Simulation summary

TiCoNi6 [P4/mmm]
functional: DFT (r2SCAN)
remark: another spin order may be lower
total spin moment: 4.22 μB/formula unit

Mg3NiRhO6 [R-3c]
functional: DFT (r2SCAN)
remark: another spin order may be lower
total magnetic moment: 1.47 μB/formula unit

tetragonal FeTe
functional: RPBE
remark: in its own antiferromagnetic order
magnetic moment: 0.00 μB/formula unit

Li2TiS3 [C2/c]
functional: DFT (r2SCAN)
total magnetic moment: 0.00 μB/formula unit

Fe8CN [Fm-3m]
functional: DFT (LDA)
remark: another spin order may be lower
net magnetisation: 14.98 μB per formula unit

TiNb4S8 [P63/mmc]
functional: DFT (r2SCAN)
M_tot per f.u.: 0.18 μ_B

GeTa2O7 [C2]
functional: DFT (PBE)
total spin moment per formula unit: 0.00 μB

Mg2Zr3N5 [I4/mmm]
functional: DFT (PBEsol)
magnetic moment: 0.00 μB per formula unit

wurtzite CdSe [P63mc]
functional: DFT (r2SCAN)
total magnetic moment per formula unit: 0.00 μB

BaPbTe2 [R-3m]
functional: r2SCAN+rVV10
total magnetic moment: 0.00 μB per formula unit

Fe3Ga2Si3 [P-1]
functional: DFT (r2SCAN)
remark: the magnetic order is undecided
total magnetic moment per formula unit: 0.00 μB

Sr5V3O13 [P63/m]
functional: DFT (r2SCAN)
net magnetic moment: 0.00 μB per formula unit

V6PdSb [Pm-3]
functional: DFT (LDA)
magnetic moment: 0.00 μB/formula unit

LiZn2Ge [F-43m]
functional: DFT (r2SCAN)
magnetic moment: 0.00 μB/formula unit

Lu6YO9(OH)3 [P-6]
functional: DFT (r2SCAN)
net magnetisation: 0.00 μB per formula unit

TiCo4Ni [F-43m]
functional: DFT (r2SCAN)
remark: doubtful; another spin order may be lower
net magnetisation: 6.29 μB per formula unit

Sr3O2(AsO4) [Cmc21]
functional: DFT (r2SCAN)
net magnetic moment: 0.00 μB/formula unit

Ag2MnSnS4 [I-4]
functional: optB88-vdW
total spin moment: 0.00 μB per formula unit

V6PtSb [Pm-3]
functional: DFT (r2SCAN)
magnetic moment: 0.00 μB/formula unit

TiVSb [P63/mmc]
functional: DFT (r2SCAN)
total magnetic moment: 1.52 μB/formula unit

K2(NO2)(NO3) [Pmn21]
functional: DFT (r2SCAN)
magnetic moment: 0.00 μB/formula unit

CsBaCrH6 [P3m1]
functional: DFT (r2SCAN)
net magnetic moment: 0.00 μB/formula unit

Pb2PrSbO6 [R-3]
functional: hybrid DFT (HSE06)
remark: 4f moments left out
magnetic moment per formula unit: 0.00 μB

Eu2HgSeTe2 [I4/mmm]
functional: optB88-vdW+U
remark: another spin order may be lower
total magnetic moment per formula unit: 13.72 μB

CsCo2Ta3O10 [P4/mmm]
functional: PBE+U
remark: another spin order may be lower
net moment: 6.00 μB/formula unit

Rb2Cu2TiS4 [P42/mcm]
functional: r2SCAN+rVV10
net magnetic moment: 0.00 μB per formula unit

L10 FeNi [P4/mmm]
functional: DFT (PBE)
magnetic moment per formula unit: 3.16 μB

MnPdAu2 [P4/mmm]
functional: DFT (r2SCAN)
magnetic moment per formula unit: 0.00 μB

HfTe5 [Cmcm]
functional: r2SCAN+rVV10
total magnetic moment: 0.00 μB per formula unit

TaNiRh2 [P4/mmm]
functional: DFT (r2SCAN)
net moment: 0.7 μB/formula unit

eta-Nb3Fe3N
functional: DFT (r2SCAN)
magnetic moment: 7.0 μB/formula unit

TaSi [Cmcm]
functional: DFT (r2SCAN)
magnetic moment: 0.00 μB per formula unit